Q: What does r²SCAN+rVV10 with HSE06 band edges give for a tetragonal BiOCl(001)/cubic Ge(100) stack?
A: The valence band offset E_v(film) − E_v(substrate) is -3.66 eV and the conduction band offset E_c(film) − E_c(substrate) is -0.973 eV.

Task: estimate the GGA-PBEsol result for a (001)-oriented film of CaPd2Sn (film thickness ~11 Å, plane indexed on the ordered lattice, Mg replacing the outermost Ca atoms).
Answer: workfunction 4.0 eV

Q: What does r²SCAN give for CuGa5 [P21/m]?
A: The density of states at the Fermi energy is 0.30 per eV per atom.

Q: What does r²SCAN, on the structure from r²SCAN, of the electrons alone, at long wavelengths give for LaTeF [P63/mmc]?
A: The r2SCAN refractive index is 2.664 and the r²SCAN-calculated refractive index anisotropy Δn is 0.139.

Task: estimate the r²SCAN+rVV10 result for CuGeO3 [C2/m] (calculated at 300 K).
Answer: phonon thermal conductivity (κ_ph) 13 W/m·K, isotope-pure lattice thermal conductivity (LTC) 13 W/m·K, κ_ph with boundary scattering for 100 nm grains 8.5 W/m·K, lattice thermal diffusivity (D_lat) 4.7 mm²/s, ρc_v 2.71 MJ/(m³ K) and heat-capacity-weighted anharmonic phonon linewidth as a percentage of frequency 1.3

Task: estimate the r²SCAN result for Ca3GeO [Pnma].
Answer: electron–LO-phonon coupling constant α_e 0.369, polaron binding energy for electrons 11 meV, α_h 0.375 and polaronic binding energy of a hole 11 meV

Q: What does r²SCAN with HSE06 band edges give for an In-on-S antisite defect (In_S) in AgInS2 [R-3m] (remark: further charges may be stable)?
A: The transition level ε(2+/3+) measured from the VBM is 0.82 eV, the transition level ε(2+/3+) measured down from the CBM is 0.09 eV, the transition level ε(+/2+) measured from the VBM is 0.87 eV, the transition level ε(+/2+) measured down from the CBM is 0.04 eV, the transition level ε(0/+) measured from the VBM is 0.90 eV and the transition level ε(0/+) measured down from the CBM is 0.01 eV.

Task: estimate the strained cells' stresses (r²SCAN) result for CuGa2AsS2 [I-4m2].
Answer: input longitudinal modulus for the AMSET calculation 134 GPa

Task: estimate the r²SCAN+rVV10 shifted to the HSE06 gap result for CsRbSn2Bi2 [P3m1].
Answer: static refractive index n(0) 3.85, ε_inf 14.8, optical constant n at 589 nm 4.02, long-wavelength birefringence 0.431, birefringence value (Δn) at λ = 589 nm 1.176 and threshold energy for direct absorption of 1 per micrometer 0.30 eV

Task: estimate the r²SCAN result for YCrPaO6 [P312].
Answer: mean Bader basin volume V_Bader of Y 12.1 Å3, mean Bader basin volume V_Bader of Cr 6.9 Å3, mean Bader basin volume V_Bader of Pa 16.1 Å3 and mean Bader basin volume V_Bader of O 13.4 Å3

Q: What does r²SCAN+rVV10 shifted to the HSE06 gap give for (NH3OH)3PO4 [R3c]?
A: The real part of the refractive index at 589 nm with the electric field perpendicular to c is 1.57 and the n (E ∥ c, λ = 589 nm) is 1.55.

Task: estimate the HISS+SOC result for Au4Si [I4/m].
Answer: N(E) within ~0.2 eV of E_F 0.191 states/eV per atom